First-principles data

Ge2C3 (space group No. 12), constrained to the Si2C3 lattice | mBJ | calculated smallest direct gap 1.193 eV
V3NiRu4 (space group I4/mmm) | DFT-r2SCAN | volume 13 Å³/atom
BaAu5 (space group No. 191) | DFT-r2SCAN | plasma energy 5.6 eV | root mean square Fermi speed 0.73 ×10⁶ m/s | states of both spins at Fermi level 0.50 per eV per atom | electron phonon coupling lambda 0.71 | transport electron phonon coupling 0.74 | phonon energy below which half of the transport coupling lies 5.8 meV
La3In4Ge (space group No. 140), Sn-on-In substitution, 1 of 16 replaced | DFT-r2SCAN | lattice constant a 8.689 Å | lattice constant c 12.14 Å | change in volume per atom -0.069 %